When orthorhombic SnGe$_{3}$Si$_{6}$ (space group Imm2) ((100) in-plane biaxial strain of +3%) is calculated with PBEsol (remark: without LO-TO splitting), the highest zone-center phonon frequency is 450 cm-1.
When Ba3SiO (space group Pnma) is calculated with r²SCAN+rVV10, the highest phonon frequency is 308 cm-1, the mean phonon frequency is 130 cm-1, the Debye temperature of the mean phonon frequency is 249 K, the widest phonon gap is 0 cm-1, the zero point energy is 24.2 meV/atom and the isochoric specific heat at 298 K is 0.262 J/(g K).
When NiAs-type ScTe (space group P6$_{3}$/mmc) is calculated with r²SCAN+rVV10, the spin polarisation of the current, negative for the minority spin is 0.00 %, the root-mean-square Fermi velocity is 3.83 10⁵ m/s, the lowest plasma frequency of any direction is 2.76 eV, the resistivity times mean free path is 19.1 10⁻¹⁶ Ω m², the resistivity times mean free path, along the best axis is 12.4 10⁻¹⁶ Ω m² and the resistivity times mean free path, along the worst axis is 26.2 10⁻¹⁶ Ω m².
When Si at the Hf position paired with Ta at the Hf position in o-HfO$_{2}$ (space group Pca2$_{1}$) is calculated with HSE06 (remark: some electrons of Si_Hf–Ta_Hf(-6) may be the host's own; Si_Hf–Ta_Hf(-6) may not be converged; some electrons of Si_Hf–Ta_Hf(-7) may be the host's own; Si_Hf–Ta_Hf(-7) may not be converged; the host may rearrange around Si_Hf–Ta_Hf(-6)), the transition level above valence band (-6/-7) is 5.85 eV and the transition level below conduction band (-6/-7) is 0.24 eV.
When tetragonal Tl$_{2}$AgF$_{6}$ (thallium silver fluoride) (space group P4$_{2}$/mnm) is calculated with r2SCAN, the interband ε2 (3 eV) is 0.46 and the interband ε2 (5 eV) is 1.1.
When monoclinic CuZrI$_{6}$ (copper zirconium iodide) (space group C2) is calculated with r²SCAN+rVV10 shifted to the HSE06 gap, the refractive index at long wavelengths is 2.60, the electronic permittivity is 6.75, the refractive index at 589 nm is 2.17, the birefringence at long wavelengths is 0.251, the birefringence at 589 nm is 0.201 and the onset of direct absorption at 1 per μm is 1.08 eV.
We ran r2SCAN on monoclinic La$_{2}$BeO$_{4}$ (lanthanum beryllium oxide) (space group P2$_{1}$/c) and found that its electronic permittivity is 4.50, its lowest optical vibration at Γ is 67 cm⁻¹, its highest vibration at Γ, with the longitudinal shift is 863 cm⁻¹ and its mean frequency of the polar vibrations is 145 cm⁻¹.
When Ba2MnCl6 (space group P21/c) is calculated with HSE06, the sizes of the largest moments within atomic spheres (Mn) is 4.46 μB.
When orthorhombic Cu$_{3}$Ca$_{2}$Ra$_{2}$Tl$_{2}$O$_{10}$ (space group Imm2) is calculated with r2SCAN (remark: Two compounds that might be among its lowest competing phases, Tl7Ra8Ca8Cu12O39 (structure by analogy, space group I4/mmm, with 74 atoms in its primitive cell) and Tl5Ra6Ca6Cu9O29 (structure by analogy, space group P4/mmm, with 55 atoms in its primitive cell), went uncalculated, so the energy above the hull may be too low), the energy above hull is 12 meV/atom.
When orthorhombic ZrWTi$_{2}$Si$_{4}$ (zirconium tungsten titanium silicide) (space group Pmmm) is calculated with optB88-vdW (remark: doubtful: it includes the strain energy of another functional's geometry), the formation energy is -0.2 eV/atom.
We ran r2SCAN on tetragonal Cu$_{2}$ScO$_{4}$ (copper scandium oxide) (space group I4$_{1}$/a) and found that its rms displacement along one axis at 298 K (Cu) is 0.064 Å, its rms displacement along one axis at 298 K (Sc) is 0.067 Å and its rms displacement along one axis at 298 K (O) is 0.073 Å.
When trigonal InAl$_{2}$N$_{3}$ (indium aluminum nitride) (space group P$\bar{3}$m1) (uniaxially strained by -0.8% along [11$\bar{2}$0]) is calculated with HSE12, the theoretical band gap is 4.3 eV.
When Y2ZnSb (space group Amm2) is calculated with r²SCAN+rVV10 (remark: metallic, and in good metals electrons carry most of the heat), the electronic thermal conductivity by Wiedemann Franz at 300 K (r2SCAN) is 17 W/(m K), the bulk over shear modulus is 1.59, the longitudinal sound speed is 4.73 km/s, the transverse sound speed is 2.76 km/s, the mean sound speed is 3.06 km/s, the Debye temperature is 312 K and the minimum lattice thermal conductivity is 0.67 W/(m K).
When tetragonal MgZn$_{2}$WN$_{4}$ (magnesium zinc tungsten nitride) (space group I$\bar{4}$2m) is calculated with PBEsol, the bulk modulus is 149 GPa.
When interstitial H in tetragonal ThOSe (space group P4/nmm) is calculated with r²SCAN with HSE06 band edges, the zero phonon line (hole capture at charge -1) is 0.95 eV, the relaxation energy (hole capture at charge -1) is 0.59 eV, the mean phonon energy (hole capture at charge -1) is 47 meV, the lower bound on the Huang Rhys factor (hole capture at charge -1) is 12.5 and the classical barrier to nonradiative capture (hole capture at charge -1) is 0.05 eV.
We ran r2SCAN on monoclinic VSbO$_{4}$ (space group P2$_{1}$/c) and found that its bulk over shear modulus is 1.98, its longitudinal sound speed is 7.83 km/s, its transverse sound speed is 4.30 km/s, its mean sound speed is 4.79 km/s, its Debye temperature is 641 K and its minimum lattice thermal conductivity is 1.8 W/(m K).